First-principles data

IrF4 [Fdd2], at 2.5 GPa by DFT-HSE06 => maximum atom-resolved spin moment 0.737 μB
PtMnH6 [#148] by TASK => maximum atom-resolved spin moment 4.473 μB
FeCN2 (iron cyanamide) [#166], cell parameters taken from MnCN2 by r2SCAN+rVV10 => maximum atom-resolved spin moment 3.558 μB
BaGd2PdO5 [P4/mbm] by DFT-r2SCAN => maximum atom-resolved spin moment 6.907 μB
FeRbS2 [#15], cell parameters taken from RbFeSe2 by GAM => maximum atom-resolved spin moment 3.403 μB
Cr2GaKO8 [#12], neutral oxygen-site vacancy (site 1 of 3), simulation box of 36 atoms by r2SCAN+rVV10 (remark: doubtful: differences from other cells or methods may come from unequal k-meshes, smearings or other settings) => maximum atom-resolved spin moment 1.398 μB
KYCoCl6 [P312] by BEEF-vdW => maximum atom-resolved spin moment 2.533 μB
InCu4Gd [#216], neutral gadolinium-site vacancy, simulation box of 24 atoms by DFT-HSE06 (remark: doubtful) => maximum atom-resolved spin moment 6.907 μB
CrUBa2O6 [#225] by PBEsol+SOC => maximum atom-resolved spin moment 2.625 μB, max. abs. orbital moment on a single atom 0.739 μB
Cu2Li2TeO6 [#12] by DFT-PBEsol => maximum atom-resolved spin moment 0.551 μB
Al4Pt5PdCe2 [#65], cell parameters taken from Ca2PdPt5Al4 by DFT-PBEsol => maximum atom-resolved spin moment 0.719 μB
Ce2AgAuGe2 [P3m1], 1 + 1 superlattice by MVS (remark: doubtful: the cells may be in different spin or electronic states, so their differences needn't come from the stated change) => maximum atom-resolved spin moment 1.059 μB
NiSr3Sb2O9 [#164] by r2SCAN-L => maximum atom-resolved spin moment 1.634 μB
BiOsBa2O6 [#148], -0.75% uniaxial strain parallel to [1-100] by DFT-PBEsol (remark: not the ground state) => maximum atom-resolved spin moment 1.503 μB
gamma-manganous sulfide [#186], up-up-down-down spin configuration by PBEsol+SOC => maximum atom-resolved spin moment 4.211 μB, max. abs. orbital moment on a single atom 0.006 μB, E − E(FM start) -126.3 meV per Mn atom [lab value: MnS (wurtzite, P63mc): ordered moment = 5 μB (for Mn)]
tetragonal yttrium orthoniobate, tellurium incorporated on the niobium sublattice, Te doping level: 25% by DFT-HSE06 (remark: doubtful: the cells may differ in a second way, such as a distortion that only some of them made, so their differences needn't come from the stated change) => maximum atom-resolved spin moment 0.199 μB